At the r2SCAN meta-GGA level, MoZn3 [No. 139] shows a K0 of 140 GPa.
At the MACE-MPA-0 (machine-learned potential) level, Lu6TaO12 [No. 148] shows a K0 of 156 GPa.
According to r2SCAN meta-GGA, ScRhPt2 [No. 123] has a K0 of 216 GPa.
According to r2SCAN meta-GGA, Nb3V4Sn2 [No. 164] has a K0 of 144 GPa.
At the r2SCAN meta-GGA level, MgPt5Bi [No. 123] shows a K0 of 170 GPa.
According to r2SCAN+U, Cr3Sb5O16 [No. 15] has a K0 of 176 GPa.
According to r2SCAN meta-GGA, Ta3Re2B2 [No. 65] has a K0 of 314 GPa.
At the r2SCAN meta-GGA level, ScVRu2 [No. 123] shows a K0 of 202 GPa.
At the r2SCAN+rVV10 level, SrLaBi2S6 [No. 14] shows a K0 of 53 GPa.
At the r2SCAN meta-GGA level, Ti6AlSb2 [No. 189] shows a K0 of 115 GPa.
According to MACE-MPA-0 (machine-learned potential), Au3Cu [No. 59] has a K0 of 137 GPa.
According to r2SCAN meta-GGA, TaGaAl2 [No. 139] has a K0 of 145 GPa.
According to r2SCAN meta-GGA, BaSbAsO6 [No. 149] has a K0 of 107 GPa.
According to r2SCAN meta-GGA, NaCaPt4 [F-43m] has a K0 of 145 GPa.
At the DFT (PBEsol) level, HfMoGe2 [No. 44] shows a K0 of 149 GPa.
According to r2SCAN meta-GGA, CrB-type manganese monoboride has a K0 of 252 GPa.